Computed values

1. orthorhombic GeBrCl in Pmm2: HSE06 calculated energy gap 0.78 eV
2. PrAlO3 in R-3c: a learned potential, quasi-harmonic to first order, on a structure that the potential relaxed and DFT didn't mean linear thermal expansivity at 300 K calculated with a machine-learned force field (MLFF) 7.8 ppm/°C, mean αL (ML potential, 300–1000 K) 9.4 ppm/°C, average Grüneisen parameter at 300 K from a machine-learning potential 1.63, αV KT (300 K, ML potential) 4.75 MPa/K, αa(300 K) from a machine-learned interatomic potential 5.5 ppm/°C, linear thermal expansion coefficient along the b axis at 300 K from a machine-learned potential 5.5 ppm/°C